* Ca2LaFeO6 (Fm-3m): MACE-MPA-0 (machine-learned potential) (remark: not the ground state) unit cell volume 555.6 Å³, number of formula units Z 4
* ZnCdS2 (Cm): r2SCAN meta-GGA unit cell volume (24 atoms) 535.5 Å³, volume per atom 22.31 Å³